Calculated properties

Calculations on KRu$_3$Mo$_2$O$_{14}$ (space group R-3m) with r2SCAN+U yield a magnetisation with non-collinear order allowed of 0.00 T and a net magnetic moment per magnetic atom with unconstrained spin directions of 0.00 μB. With r2SCAN+rVV10, we obtain for K$_4$LiBi$_{11}$Fe$_{12}$O$_{38}$ (space group F-43m) a magnetisation with non-collinear order allowed of 0.00 T and a stabilisation of the most favourable collinear or non-collinear magnetic structure with respect to FM of 232 meV per magnetic atom.